DFT results

Ni4TiGeO8 in F-43m, cubic, calculated at 600 K | r²SCAN+U | κ_ph: 12 W m⁻¹ K⁻¹ | lattice thermal conductivity without isotope scattering: 12 W m⁻¹ K⁻¹ | lattice thermal conductivity including grain-boundary scattering (100 nm grains): 7.1 W m⁻¹ K⁻¹ | thermal diffusivity of the lattice: 3.1 mm²/s | volumetric specific heat at constant volume: 3.75 MJ/(m³ K) | heat-capacity-weighted phonon–phonon linewidth in per cent of frequency: 2.8